Computed values

Crystal; Space group; System; Theory; Remark; Result
Ti2CoAl5; #123; 3 GPa; TASK; doubtful: the run may have ended in a false, metastable or unconverged electronic or spin state; "near-Fermi-level density of states (DOS, window half-width ≈ 0.2 eV) 0.427 states/eV per atom; spin polarisation in the vicinity of the Fermi level -33.99 %; largest on-site spin moment 1.331 μB"
Ti4CO5; #12; -; r2SCAN+U; -; "lightness (L*) 47; CIE 1976 a* coordinate 10; colour coordinate b* -2; CIELAB chroma 10"
ScSbS3; #11; evaluated at temperature T = 300 K; r2SCAN+rVV10; -; "median free path ℓ of the phonons that carry heat 64 nm; median vg (heat carriers) 2.4 km s⁻¹; median relaxation time of heat-carrying phonons 25 ps"
3R-ScCuO2; -; -; r2SCAN+D3(BJ)-ATM; -; ε(0) 12.3
Cs2Au2Se3; #15; -; r2SCAN+rVV10; -; "elastic shear modulus 6.1 GPa; Young's modulus 16.2 GPa; Poisson's ratio σ 0.34; ρ_calc 6.44 g cm⁻³; B 16.1 GPa; universal anisotropy index A^U 1.3"
CoNiPt; Imm2; -; r2SCAN; -; "total DOS at the Fermi energy calculated with SOC 0.73 per eV per atom; atomization energy per atom with SOC 4.87 eV/atom"
alpha-iron disilicide; -; Sb_Si center, 1 out of 36; OFR2; doubtful: it includes the strain energy of another functional's geometry; energy of substitution 2.31 eV
C7H7Cl2NO2S; #2; -; HSE06; -; "theoretical minimum direct band gap 4.75 eV; theoretical E_gap with SO coupling 4.59 eV"
TiTaPd6; P4/mmm; -; r2SCAN; -; product of resistivity and electron mean free path along the least favourable axis 28.3 ×10⁻¹⁶ Ω m²
YRhPtIn; #216; -; r2SCAN; -; "lightness (L*) 72; CIE 1976 a* coordinate 1; colour coordinate b* 2; CIELAB chroma 3"
Cu3BeO4; #131; -; a study of an altermagnet's splitting in HSE06 (with r2SCAN+U's k-mesh correction); from a coarse k-mesh; mean altermagnetic spin-splitting energy calculated with the HSE06 hybrid functional 0.378 eV
YBiSn2O7; #74; -; r2SCAN; -; ΔEf -2.23 eV/atom